Calculated properties

r²SCAN gives AgLiKF6 (space group C2) an electron effective mass of 31.00 m_e.
r²SCAN predicts that Ag2LaAs2 (space group I4/mmm) has a ρλ product along the least favorable axis of 28.6 ×10⁻¹⁶ Ω m².
r²SCAN predicts that ZrGe2 (space group Cmcm) (calculated at 300 K) has a median mean free path (MFP) of heat-conducting phonons of 24 nm, a thermal-conductivity-weighted median phonon group velocity of 2.6 km/s and a median heat-carrier lifetime of 10 ps.
r²SCAN gives AgAuZn5 (space group P4/mmm) a N_4d(EF) of Ag in states/(eV·Ag atom) of 0.032, a N_5d(EF) of Au in states/(eV·Au atom) of 0.046 and a N_3d(EF) of Zn in states/(eV·Zn atom) of 0.005.
r²SCAN gives RhRuScY (space group P4mm) a volume of 18.0 Å^3/atom.
r2SCAN shifted to the HSE06 gap predicts that VTiMnSe4 (space group Cm) has an index of refraction at 589 nm along a principal axis tilted 3° from b of 2.96, a n(589 nm, E ⊥ ab) of 3.36 and an index of refraction at 589 nm along a principal axis tilted 3° from a of 3.49.
DD-RSH-CAM gives O-site N in Ca4LaO10B3 (space group Cm) (site multiplicity 4, Wyckoff letter b, coordinates 0.32, 0.27, 0.95) a double donor level (1+/2+) above Ev of 0.53 eV, a double donor level (1+/2+) below Ec of 7.53 eV, a donor level (0/1+) above Ev of 2.04 eV, a donor level (0/1+) below Ec of 6.01 eV, an acceptor level (1−/0) above Ev of 4.23 eV and an acceptor level (1−/0) below Ec of 3.82 eV.
r2SCAN+rVV10 predicts that MgAgKS2 (space group P2/c) has an electric field gradient Vzz at Mg of 1.22 ×10²¹ V/m², a Mg-site field-gradient asymmetry parameter of 0.03, a magnitude of e²qQ/h at the Mg site of 5.87 MHz, a frequency of the uppermost Mg NQR line of 1.76 MHz, an electric field gradient Vzz at S of 5.21 ×10²¹ V/m² and a S-site field-gradient asymmetry parameter of 0.34.
r²SCAN predicts that SrInO4N (space group P21/c) has an E_form of -1.66 eV/atom.
r²SCAN predicts that CaSiTeO6 (space group P312) has an average second-order on-site IFC of Ca atoms of 115 N/m, an average second-order on-site IFC of Si atoms of 464 N/m, an average second-order on-site IFC of Te atoms of 832 N/m and an average second-order on-site IFC of O atoms of 284 N/m.
r²SCAN predicts that Al2SrO4 (space group P21) (biaxially strained by -1% in the (010) plane) has a median optical transition energy of 11.86 eV, a strain energy of 1.581 meV/atom and an average in-plane stress (tensile positive) of -1.621 GPa.
r2SCAN+U gives Ba3YU2O9 (space group Cm) an electron occupation of the 5p subshell per barium atom of 5.9, a Ba 5p-band center vs. VBM (occupied states) of -13.90 eV, an electron occupation of the 4d subshell per yttrium atom of 1.2, an Y 4d-band center vs. VBM (occupied states) of -4.79 eV, an electron occupation of the 6d subshell per uranium atom of 1.6 and a U 6d-band center vs. VBM (occupied states) of -5.33 eV.